formula; space group; functional; computed whole band gap of the insulating spin [eV]
Rb₄NaCd₃F₁₂; Im-3m, No. 229; DFT-r2SCAN; 5.14